| formula | space group | method | result |
|---|---|---|---|
| tetragonal La2Pd4AuAs3 | P-4m2 | r2SCAN meta-GGA | ħω_p 3.56 eV; rms band velocity at the Fermi level 4.51 ×10⁵ m/s; ρλ 19.3 ×10⁻¹⁶ Ω m²; smallest principal plasma frequency 2.15 eV; ħω_p (max) 4.08 eV; figure of merit ρλ along the optimal transport axis 15.2 ×10⁻¹⁶ Ω m² |
| monoclinic Ti4Nb2Ge3C3 | C2/c | r2SCAN meta-GGA | ħω_p 4.28 eV; rms band velocity at the Fermi level 4.84 ×10⁵ m/s; ρλ 14.2 ×10⁻¹⁶ Ω m²; smallest principal plasma frequency 3.25 eV; ħω_p (max) 4.72 eV; figure of merit ρλ along the optimal transport axis 12.3 ×10⁻¹⁶ Ω m² |
| rhombohedral Fe5Co3 | R-3m | r2SCAN meta-GGA | ħω_p 6.09 eV; rms band velocity at the Fermi level 8.43 ×10⁵ m/s; ρλ 12.7 ×10⁻¹⁶ Ω m²; smallest principal plasma frequency 6.01 eV; ħω_p (max) 6.27 eV; figure of merit ρλ along the optimal transport axis 11.6 ×10⁻¹⁶ Ω m² |
| orthorhombic Mg8IrIn2 | Immm | r2SCAN meta-GGA | ħω_p 5.05 eV; rms band velocity at the Fermi level 8.23 ×10⁵ m/s; ρλ 16.6 ×10⁻¹⁶ Ω m²; smallest principal plasma frequency 4.88 eV; ħω_p (max) 5.22 eV; figure of merit ρλ along the optimal transport axis 15.5 ×10⁻¹⁶ Ω m² |
| tetragonal HfTiAg2Ge4 | P4mm | r2SCAN meta-GGA | ħω_p 3.99 eV; rms band velocity at the Fermi level 5.04 ×10⁵ m/s; ρλ 16.8 ×10⁻¹⁶ Ω m²; smallest principal plasma frequency 3.42 eV; ħω_p (max) 4.24 eV; figure of merit ρλ along the optimal transport axis 15.4 ×10⁻¹⁶ Ω m² |
| monoclinic Ti3NbPd | C2/m | r2SCAN meta-GGA | ħω_p 3.31 eV; rms band velocity at the Fermi level 2.47 ×10⁵ m/s; ρλ 11.9 ×10⁻¹⁶ Ω m²; smallest principal plasma frequency 2.22 eV; ħω_p (max) 4.43 eV; figure of merit ρλ along the optimal transport axis 6.89 ×10⁻¹⁶ Ω m² |
| Sc2PdAu | Fm-3m | r2SCAN meta-GGA | ħω_p 6.17 eV; rms band velocity at the Fermi level 6.36 ×10⁵ m/s; ρλ 8.59 ×10⁻¹⁶ Ω m² |
| orthorhombic HfTaMo | Imma | r2SCAN meta-GGA | ħω_p 4.40 eV; rms band velocity at the Fermi level 3.76 ×10⁵ m/s; ρλ 10.6 ×10⁻¹⁶ Ω m²; smallest principal plasma frequency 4.00 eV; ħω_p (max) 5.08 eV; figure of merit ρλ along the optimal transport axis 8.64 ×10⁻¹⁶ Ω m² |
| monoclinic Nb2Mn3Ga | C2 | r2SCAN meta-GGA | ħω_p 1.85 eV; rms band velocity at the Fermi level 1.60 ×10⁵ m/s; ρλ 24.2 ×10⁻¹⁶ Ω m²; smallest principal plasma frequency 1.65 eV; ħω_p (max) 1.96 eV; figure of merit ρλ along the optimal transport axis 22.1 ×10⁻¹⁶ Ω m² |
| rhombohedral CaAg2Au4Al | R-3m | r2SCAN meta-GGA | ħω_p 5.92 eV; rms band velocity at the Fermi level 10.3 ×10⁵ m/s; ρλ 15.0 ×10⁻¹⁶ Ω m²; smallest principal plasma frequency 4.54 eV; ħω_p (max) 6.50 eV; figure of merit ρλ along the optimal transport axis 12.9 ×10⁻¹⁶ Ω m² |
| orthorhombic Ru5RhAl6 | Cmmm | r2SCAN meta-GGA | ħω_p 6.41 eV; rms band velocity at the Fermi level 5.49 ×10⁵ m/s; ρλ 7.51 ×10⁻¹⁶ Ω m²; smallest principal plasma frequency 6.00 eV; ħω_p (max) 6.67 eV; figure of merit ρλ along the optimal transport axis 6.69 ×10⁻¹⁶ Ω m² |
| monoclinic Sc6C2O2N | C2/m | r2SCAN meta-GGA | ħω_p 2.84 eV; rms band velocity at the Fermi level 4.23 ×10⁵ m/s; ρλ 26.9 ×10⁻¹⁶ Ω m²; smallest principal plasma frequency 2.61 eV; ħω_p (max) 3.02 eV; figure of merit ρλ along the optimal transport axis 23.6 ×10⁻¹⁶ Ω m² |
| tetragonal Dy2Pd2In | P4/mbm | r2SCAN meta-GGA | ħω_p 3.76 eV; rms band velocity at the Fermi level 4.92 ×10⁵ m/s; ρλ 18.9 ×10⁻¹⁶ Ω m²; smallest principal plasma frequency 3.38 eV; ħω_p (max) 4.43 eV; figure of merit ρλ along the optimal transport axis 14.9 ×10⁻¹⁶ Ω m² |
| orthorhombic Ta3Cr | Immm | r2SCAN meta-GGA | ħω_p 6.00 eV; rms band velocity at the Fermi level 4.99 ×10⁵ m/s; ρλ 7.25 ×10⁻¹⁶ Ω m²; smallest principal plasma frequency 4.61 eV; ħω_p (max) 7.20 eV; figure of merit ρλ along the optimal transport axis 4.92 ×10⁻¹⁶ Ω m² |
| hexagonal Ti4ZnInO2 | P-6m2 | r2SCAN meta-GGA | ħω_p 2.81 eV; rms band velocity at the Fermi level 2.52 ×10⁵ m/s; ρλ 17.0 ×10⁻¹⁶ Ω m²; smallest principal plasma frequency 2.73 eV; ħω_p (max) 2.84 eV; figure of merit ρλ along the optimal transport axis 16.2 ×10⁻¹⁶ Ω m² |
| AgMgSnSe4 | Imma | r2SCAN+rVV10 | ħω_p 2.29 eV; rms band velocity at the Fermi level 3.75 ×10⁵ m/s; ρλ 37.7 ×10⁻¹⁶ Ω m²; smallest principal plasma frequency 1.37 eV; ħω_p (max) 2.95 eV; figure of merit ρλ along the optimal transport axis 23.0 ×10⁻¹⁶ Ω m² |
| Sc8C5 | C2/m | r2SCAN meta-GGA | ħω_p 1.39 eV; rms band velocity at the Fermi level 1.95 ×10⁵ m/s; ρλ 52.4 ×10⁻¹⁶ Ω m²; smallest principal plasma frequency 1.01 eV; ħω_p (max) 1.70 eV; figure of merit ρλ along the optimal transport axis 36.6 ×10⁻¹⁶ Ω m² |
| ZrNbSe4 | P2/m | r2SCAN+rVV10 | ħω_p 3.20 eV; rms band velocity at the Fermi level 4.80 ×10⁵ m/s; ρλ 23.5 ×10⁻¹⁶ Ω m²; smallest principal plasma frequency 1.17 eV; ħω_p (max) 4.06 eV; figure of merit ρλ along the optimal transport axis 15.1 ×10⁻¹⁶ Ω m² |
| orthorhombic MnZn6Ga | Amm2 | r2SCAN meta-GGA | ħω_p 4.69 eV; rms band velocity at the Fermi level 6.24 ×10⁵ m/s; ρλ 15.3 ×10⁻¹⁶ Ω m²; smallest principal plasma frequency 4.25 eV; ħω_p (max) 5.02 eV; figure of merit ρλ along the optimal transport axis 13.8 ×10⁻¹⁶ Ω m² |
| orthorhombic ZrMnFe | Amm2 | r2SCAN meta-GGA | ħω_p 2.08 eV; rms band velocity at the Fermi level 2.07 ×10⁵ m/s; ρλ 25.1 ×10⁻¹⁶ Ω m²; smallest principal plasma frequency 2.01 eV; ħω_p (max) 2.12 eV; figure of merit ρλ along the optimal transport axis 24.1 ×10⁻¹⁶ Ω m² |
| Ni9Al2Sb | P4/mmm | r2SCAN meta-GGA | ħω_p 1.97 eV; rms band velocity at the Fermi level 1.92 ×10⁵ m/s; ρλ 29.0 ×10⁻¹⁶ Ω m²; smallest principal plasma frequency 1.26 eV; ħω_p (max) 2.24 eV; figure of merit ρλ along the optimal transport axis 21.8 ×10⁻¹⁶ Ω m² |
| tetragonal PuIr2Si2 | P4/nmm | r2SCAN meta-GGA | ħω_p 2.45 eV; rms band velocity at the Fermi level 2.21 ×10⁵ m/s; ρλ 19.9 ×10⁻¹⁶ Ω m²; smallest principal plasma frequency 1.71 eV; ħω_p (max) 2.74 eV; figure of merit ρλ along the optimal transport axis 16.2 ×10⁻¹⁶ Ω m² |
| rhombohedral GaGeSb | R-3m | r2SCAN+rVV10 | ħω_p 1.10 eV; rms band velocity at the Fermi level 4.55 ×10⁵ m/s; ρλ 209 ×10⁻¹⁶ Ω m²; smallest principal plasma frequency 0.55 eV; ħω_p (max) 1.29 eV; figure of merit ρλ along the optimal transport axis 162 ×10⁻¹⁶ Ω m² |
| rhombohedral ZnGaSn2 | R3m | r2SCAN meta-GGA | ħω_p 6.87 eV; rms band velocity at the Fermi level 12.2 ×10⁵ m/s; ρλ 13.2 ×10⁻¹⁶ Ω m²; smallest principal plasma frequency 6.54 eV; ħω_p (max) 7.47 eV; figure of merit ρλ along the optimal transport axis 10.7 ×10⁻¹⁶ Ω m² |
| trigonal LaZn2P2 | P-3m1 | r2SCAN meta-GGA | ħω_p 4.00 eV; rms band velocity at the Fermi level 5.73 ×10⁵ m/s; ρλ 18.1 ×10⁻¹⁶ Ω m²; smallest principal plasma frequency 1.56 eV; ħω_p (max) 4.77 eV; figure of merit ρλ along the optimal transport axis 12.9 ×10⁻¹⁶ Ω m² |
| hexagonal Mg5Pd | P-62m | r2SCAN meta-GGA | ħω_p 6.80 eV; rms band velocity at the Fermi level 9.79 ×10⁵ m/s; ρλ 10.9 ×10⁻¹⁶ Ω m²; smallest principal plasma frequency 6.77 eV; ħω_p (max) 6.82 eV; figure of merit ρλ along the optimal transport axis 10.8 ×10⁻¹⁶ Ω m² |
| monoclinic Mg2RhSn2 | C2/m | r2SCAN meta-GGA | ħω_p 4.71 eV; rms band velocity at the Fermi level 7.13 ×10⁵ m/s; ρλ 16.9 ×10⁻¹⁶ Ω m²; smallest principal plasma frequency 3.45 eV; ħω_p (max) 5.48 eV; figure of merit ρλ along the optimal transport axis 13.4 ×10⁻¹⁶ Ω m² |
| monoclinic V6WMo3 | P2_1/m | r2SCAN meta-GGA | ħω_p 5.29 eV; rms band velocity at the Fermi level 4.27 ×10⁵ m/s; ρλ 8.65 ×10⁻¹⁶ Ω m²; smallest principal plasma frequency 5.15 eV; ħω_p (max) 5.40 eV; figure of merit ρλ along the optimal transport axis 8.34 ×10⁻¹⁶ Ω m² |
| La2Y2In | R-3m | r2SCAN meta-GGA | ħω_p 2.78 eV; rms band velocity at the Fermi level 3.32 ×10⁵ m/s; ρλ 22.4 ×10⁻¹⁶ Ω m²; smallest principal plasma frequency 2.07 eV; ħω_p (max) 3.07 eV; figure of merit ρλ along the optimal transport axis 18.8 ×10⁻¹⁶ Ω m² |
| La3Ag9Al2 | Immm | r2SCAN meta-GGA | ħω_p 3.24 eV; rms band velocity at the Fermi level 4.08 ×10⁵ m/s; ρλ 20.7 ×10⁻¹⁶ Ω m²; smallest principal plasma frequency 2.64 eV; ħω_p (max) 3.80 eV; figure of merit ρλ along the optimal transport axis 16.5 ×10⁻¹⁶ Ω m² |
| tetragonal Yb2Ru3Ga10 | P4/mbm | r2SCAN meta-GGA | ħω_p 1.44 eV; rms band velocity at the Fermi level 1.38 ×10⁵ m/s; ρλ 38.1 ×10⁻¹⁶ Ω m²; smallest principal plasma frequency 1.36 eV; ħω_p (max) 1.48 eV; figure of merit ρλ along the optimal transport axis 35.6 ×10⁻¹⁶ Ω m² |
| Zr3PdPt2In2Al | Amm2 | r2SCAN meta-GGA | ħω_p 2.89 eV; rms band velocity at the Fermi level 4.89 ×10⁵ m/s; ρλ 29.2 ×10⁻¹⁶ Ω m²; smallest principal plasma frequency 0.84 eV; ħω_p (max) 4.84 eV; figure of merit ρλ along the optimal transport axis 10.4 ×10⁻¹⁶ Ω m² |